crystal & symmetry & functional & result \\
\hline
As8Er3Fe8Sm & P4/mmm, tetragonal & DFT-PBE & volume of the unit cell 316.4 Å³; number of formula units Z 1; volume per atom 15.82 Å³ \\
barium strontium calcium telluride (Ba$_2$SrCaTe$_4$) & P2/m, monoclinic & TPSSh & volume of the unit cell 314.7 Å³; number of atoms in the cell 8 \\
tantalum niobium molybdenum phosphide (TaNbMoP$_3$) & P$\bar{6}$, hexagonal & DFT-PBE & cell volume V 92.96 Å³; number of formula units Z 1 \\
Zr6GaZn & P-6m2 & PET-OMat-S (machine-learned potential) & unit-cell volume 166.5 Å³; number of atoms in the cell 8 \\
intermetallic Co$_6$PdNi & Pmm2, orthorhombic & EAM (force field) & conventional cell volume 93.18 Å³; number of formula units Z 1; volume per atom 11.65 Å³ \\
BiGeSbTe4 & I-4m2, tetragonal & DFT (LDA) & volume of the unit cell 432.2 Å³; number of atoms in the cell 14; volume per atom 30.87 Å³ \\
barium osmium oxide (BaOs$_2$O$_6$) & P$\bar{3}$1m, trigonal & DFT-HSE06 & volume of the conventional unit cell (Z = 1) 135.3 Å³ \\
scandium silver germanide (ScAgGe) & P$\bar{6}$2m, hexagonal & PET-OMat-S (machine-learned potential) & volume of the unit cell (Z = 3) 168.5 Å³ \\
Li$_3$Zr$_4$Ni$_4$In$_3$Sn & R3m, rhombohedral & DFT-HSE06 & unit cell volume (hexagonal axes) 734.4 Å³; number of formula units Z 3; volume per atom 16.32 Å³ \\
intermetallic PdAg & C2/m, monoclinic & PET-MAD-S 1.6 (machine-learned potential) & unit-cell volume 128.6 Å³; number of atoms in the cell 8 \\
rock-salt InP & Fm-3m & GFN1-xTB (tight binding) & conventional cell volume (Z = 4) 160.6 Å³ \\
intermetallic CaTl$_3$ & Pm$\bar{3}$m, cubic & DFT-r2SCAN & unit-cell volume 112.2 Å³; number of formula units Z 1 \\